r2SCAN shifted to the HSE06 gap predicts that monoclinic CaN10Si7 (Pc) has a photon energy at which the direct absorption coefficient reaches 1 μm⁻¹ of 5.65 eV, a computed absorption edge offset above Eg of 0.56 eV, a photon energy at which the direct absorption coefficient reaches 10 μm⁻¹ of 6.03 eV, an optical absorption coefficient for vertical transitions at a wavelength of 589 nm of 0.00 per μm and an ideal PCE at 0.5 μm absorber thickness (direct transitions only) of 0.0 %.